MoTaSnSe6 in #156
functional: optB88-vdW
average DOS within approximately ±0.2 eV of the Fermi level: 0.468 states/eV per atom

CaNiSb2 in #129, (100)-oriented surface, 6.5 Å film
functional: HSE06
average DOS within approximately ±0.2 eV of the Fermi level: 0.523 states/eV per atom

MgNbNi2 in #225
functional: r2SCAN
remark: doubtful
average DOS within approximately ±0.2 eV of the Fermi level: 0.936 states/eV per atom
C44: 73.86 GPa

YCo2Sb2 in #139
functional: PBEsol
average DOS within approximately ±0.2 eV of the Fermi level: 0.545 states/eV per atom
spin polarization ratio near the Fermi energy: -19.51 %
max. atomic spin moment ms: 0.728 μ_B
MAE per atom (> 0 for easy axis): 0.076 meV atom⁻¹
MAE density (easy axis if positive): 0.646 MJ/m³
orbital moment of the most magnetic element: 0.060 μ_B

La3Al4Ge2 in C2/m, (010) surface, 4.3 Å film
functional: r2SCAN
average DOS within approximately ±0.2 eV of the Fermi level: 0.527 states/eV per atom

AgPdCuSn in #119
functional: LDA
average DOS within approximately ±0.2 eV of the Fermi level: 0.358 states/eV per atom
Fermi velocity averaged over the Fermi surface: 8.962 10⁵ m/s

Pd6AgAl2 in #69, on the lattice of Pd6CuAl2
functional: HSE12
average DOS within approximately ±0.2 eV of the Fermi level: 0.229 states/eV per atom

NbCo2Pt in P4/mmm, on the lattice of VCo2Pt
functional: r2SCAN-L
average DOS within approximately ±0.2 eV of the Fermi level: 0.347 states/eV per atom
Fermi velocity averaged over the Fermi surface: 3.680 10⁵ m/s
spin polarization ratio near the Fermi energy: -62.38 %
max. atomic spin moment ms: 0.580 μ_B

MnAg2 in C2/m
functional: mBEEF
average DOS within approximately ±0.2 eV of the Fermi level: 0.404 states/eV per atom
max. atomic spin moment ms: 4.205 μ_B

TiNb2TaC4 in #10
functional: r2SCAN
average DOS within approximately ±0.2 eV of the Fermi level: 0.323 states/eV per atom

TiNbSnC in #186
functional: r2SCAN+SOC
average DOS within approximately ±0.2 eV of the Fermi level: 0.540 states/eV per atom

IrCoZn6 in #25
functional: HISS
average DOS within approximately ±0.2 eV of the Fermi level: 0.319 states/eV per atom

TiNbTaC3 in Imm2
functional: HSE06
average DOS within approximately ±0.2 eV of the Fermi level: 0.249 states/eV per atom

Ga2InSb2 in #164
functional: PBEsol
average DOS within approximately ±0.2 eV of the Fermi level: 0.384 states/eV per atom
intraband plasma frequency ωp (isotropic average): 5.141 eV
intraband plasma frequency ωp (E ∥ ab): 5.403 eV
c-axis Drude plasma frequency: 4.573 eV
(ρλ)_avg over directions: 16.54 10⁻¹⁶ Ω m²
ρλ perpendicular to the c-axis: 14.96 10⁻¹⁶ Ω m²

Hf2ZnN in #63
functional: r2SCAN
average DOS within approximately ±0.2 eV of the Fermi level: 0.369 states/eV per atom

CoPd2 in #12, spins ferromagnetic
functional: LAK
average DOS within approximately ±0.2 eV of the Fermi level: 0.672 states/eV per atom
spin polarization ratio near the Fermi energy: -66.78 %
max. atomic spin moment ms: 2.270 μ_B

V2CGe in P63/mmc, at 6 GPa
functional: r2SCAN
average DOS within approximately ±0.2 eV of the Fermi level: 0.583 states/eV per atom

TaNi2Al in Fm-3m, (110) surface, 8.4 Å film
functional: r2SCAN+rVV10
average DOS within approximately ±0.2 eV of the Fermi level: 0.682 states/eV per atom

TaNbPd in #129
functional: HSE06
average DOS within approximately ±0.2 eV of the Fermi level: 0.600 states/eV per atom

Hf3VCo4 in #123, -1% biaxial strain in the (001) plane
functional: PBEsol
average DOS within approximately ±0.2 eV of the Fermi level: 1.208 states/eV per atom
spin polarization ratio near the Fermi energy: 3.65 %
max. atomic spin moment ms: 0.886 μ_B
energy relative to the unstrained structure: 1.330 meV atom⁻¹
mean in-plane stress (negative in compression): -0.183 GPa

Co3Ni in #123
functional: r2SCAN
average DOS within approximately ±0.2 eV of the Fermi level: 0.778 states/eV per atom
Fermi velocity averaged over the Fermi surface: 3.711 10⁵ m/s
spin polarization ratio near the Fermi energy: -65.18 %
max. atomic spin moment ms: 1.967 μ_B
orbital moment of the most magnetic element: 0.079 μ_B

CaScIrPt in #38, on the lattice of CaLaIrPt
functional: r2SCAN
average DOS within approximately ±0.2 eV of the Fermi level: 0.625 states/eV per atom
Fermi velocity averaged over the Fermi surface: 1.945 10⁵ m/s

La2Ag3Al4Ge in #115
functional: LAK
average DOS within approximately ±0.2 eV of the Fermi level: 0.369 states/eV per atom

Hf2PtNiSi4 in #6
functional: revTPSS
average DOS within approximately ±0.2 eV of the Fermi level: 0.277 states/eV per atom